1. KDy(SO₄)₂·H₂O (space group P2₁/c), (011) facet, H-terminated, with 2 O (out of O₂H), a half layer of K₂O₂H₂, H (out of O₂H) and O beneath, from the bulk band edges: HSE06 (remark: 4f levels left out) surface IP 8.24 eV
2. HfMnCo₄ (space group F-43m): r²SCAN with spin–orbit coupling orbital moment μL of Hf for spins parallel to the a axis -0.025 μ_B, orbital moment μL of Mn for spins parallel to the a axis 0.009 μ_B, orbital moment μL of Co for spins parallel to the a axis 0.090 μ_B
3. YbCu₄Al₈ (space group I4/mmm): r2SCAN R at λ = 450 nm 70 %, R at λ = 550 nm 65 %, R at λ = 633 nm 64 %, R at λ = 650 nm 64 %
4. ordered SrAgSb₀.₅P₀.₅ (space group P-6m2), at 300 K: r²SCAN+rVV10 median phonon MFP for thermal transport 20 nm, median vg of heat-carrying phonons 2.1 km s⁻¹, median lifetime of heat-carrying phonons 7.8 ps
5. Rh(001) bonded to GaN(11−20): r²SCAN+rVV10 with HSE06 band edges n-type Schottky barrier height 1.61 eV
6. fcc Hf: r2SCAN enthalpy of formation 0.09 eV/atom
7. Zr2BiSb (space group P63/mmc): r²SCAN+rVV10 enthalpy of formation -0.65 eV/atom
8. Ba₂Pt₆SnP (space group C2/m): r2SCAN abs. cross section per particle volume (small sphere in water, 400–700 nm) 18 μm²/μm³, abs. cross section per particle volume (small sphere in water, 700–1350 nm) 6.1 μm²/μm³